DFT results

Calculations on Nb5GaB2 (I4/mcm) with DFT-r2SCAN yield an energy above hull of 18 meV/atom, a cohesive energy of 6.49 eV/atom, a states at Fermi level of 0.48 per eV per atom, an unenhanced Sommerfeld coefficient of 9.04 mJ/(mol K²) and a density of 7.95 g/cm³.
With DFT-r2SCAN, we obtain for ScNiB3 (Cmcm) an energy above hull of 64 meV/atom, a cohesive energy of 6.05 eV/atom, a states at Fermi level of 0.19 per eV per atom, an unenhanced Sommerfeld coefficient of 2.20 mJ/(mol K²) and a density of 4.94 g/cm³.
Calculations on TaNbW2 (F-43m) with DFT-r2SCAN yield an energy above hull of 27 meV/atom, a cohesive energy of 7.64 eV/atom, a states at Fermi level of 0.73 per eV per atom, an unenhanced Sommerfeld coefficient of 6.92 mJ/(mol K²), a density of 15.9 g/cm³ and a formation energy with spin-orbit coupling of -0.056 eV/atom.
Calculations on Sc$_{3}$PdCu$_{2}$Al$_{3}$ (P$\bar{6}$2m) with DFT-r2SCAN yield an energy above hull of 15 meV/atom, a cohesive energy of 4.47 eV/atom, a states at Fermi level of 0.50 per eV per atom, an unenhanced Sommerfeld coefficient of 10.71 mJ/(mol K²) and a density of 4.89 g/cm³.
Calculations on Ta$_{2}$RhPd (I4/mmm) with DFT-r2SCAN yield an energy above hull of 70 meV/atom, a cohesive energy of 6.75 eV/atom, a states at Fermi level of 0.72 per eV per atom, an unenhanced Sommerfeld coefficient of 6.76 mJ/(mol K²), a density of 15.01 g/cm³ and a formation energy with spin-orbit coupling of -0.389 eV/atom.
With r2SCAN+rVV10, we obtain for Y$_{6}$GeAs$_{2}$Te$_{3}$ (C2/m) an energy above hull of 0.0 meV/atom, a cohesive energy of 5.32 eV/atom, a states at Fermi level of 0.32 per eV per atom, an unenhanced Sommerfeld coefficient of 8.9 mJ/(mol K²), a density of 5.86 g/cm³ and a formation energy with spin-orbit coupling of -1.672 eV/atom.
With DFT-r2SCAN, we obtain for Pd$_{6}$InSb$_{2}$ (P$\bar{6}$2m) an energy above hull of 14 meV/atom, a cohesive energy of 4.05 eV/atom, a states at Fermi level of 0.18 per eV per atom, an unenhanced Sommerfeld coefficient of 3.96 mJ/(mol K²), a density of 10.7 g/cm³ and a formation energy with spin-orbit coupling of -0.473 eV/atom.
With DFT-r2SCAN, we obtain for TaNb$_{14}$Ir (Cmmm) an energy above hull of 15 meV/atom, a cohesive energy of 6.68 eV/atom, a states at Fermi level of 1.13 per eV per atom, an unenhanced Sommerfeld coefficient of 42.7 mJ/(mol K²), a density of 9.83 g/cm³ and a formation energy with spin-orbit coupling of -0.116 eV/atom.
With DFT-r2SCAN, we obtain for Sm$_{2}$Ir$_{3}$Ge$_{5}$ (Ibam) (remark: 4f levels left out) an energy above hull of 0.0 meV/atom, a states at Fermi level of 0.34 per eV per atom, an unenhanced Sommerfeld coefficient of 8.1 mJ/(mol K²), a density of 11.3 g/cm³ and a formation energy with spin-orbit coupling of -0.807 eV/atom.
With DFT-r2SCAN, we obtain for SrCa$_{2}$YPd (P4/mmm) an energy above hull of 97 meV/atom, a cohesive energy of 3.11 eV/atom, a states at Fermi level of 0.61 per eV per atom, an unenhanced Sommerfeld coefficient of 7.15 mJ/(mol K²) and a density of 3.29 g/cm³.
With DFT-r2SCAN, we obtain for CuNiSe$_{2}$ (P$\bar{1}$) an energy above hull of 81 meV/atom, a cohesive energy of 3.61 eV/atom, a states at Fermi level of 0.56 per eV per atom, an unenhanced Sommerfeld coefficient of 5.28 mJ/(mol K²) and a density of 7.00 g/cm³.
Calculations on LaHfRh2 (Cmcm) with DFT-r2SCAN yield an energy above hull of 50 meV/atom, a cohesive energy of 6.12 eV/atom, a states at Fermi level of 0.58 per eV per atom, an unenhanced Sommerfeld coefficient of 5.48 mJ/(mol K²), a density of 10.55 g/cm³ and a formation energy with spin-orbit coupling of -0.831 eV/atom.
Calculations on Cu2AgAu2Zn2 (C2/m) with DFT-r2SCAN yield an energy above hull of 41 meV/atom, a cohesive energy of 3.02 eV/atom, a states at Fermi level of 0.23 per eV per atom, an unenhanced Sommerfeld coefficient of 3.85 mJ/(mol K²), a density of 12.19 g/cm³ and a formation energy with spin-orbit coupling of -0.108 eV/atom.
Calculations on Rh$_{5}$Zn$_{4}$Sn (P4/mmm) with DFT-r2SCAN yield an energy above hull of 57 meV/atom, a cohesive energy of 4.09 eV/atom, a states at Fermi level of 0.30 per eV per atom, an unenhanced Sommerfeld coefficient of 7.1 mJ/(mol K²), a density of 10.64 g/cm³ and a formation energy with spin-orbit coupling of -0.451 eV/atom.
Calculations on Rb2CuMgF6 (P4/mmm) with DFT-r2SCAN yield an energy above hull of 25 meV/atom, a cohesive energy of 4.17 eV/atom, a states at Fermi level of 0.12 per eV per atom, an unenhanced Sommerfeld coefficient of 2.8 mJ/(mol K²) and a density of 4.59 g/cm³.
With DFT-r2SCAN, we obtain for SrRhPdSi2 (I-4m2) an energy above hull of 45 meV/atom, a cohesive energy of 4.96 eV/atom, a states at Fermi level of 0.58 per eV per atom, an unenhanced Sommerfeld coefficient of 6.85 mJ/(mol K²) and a density of 6.48 g/cm³.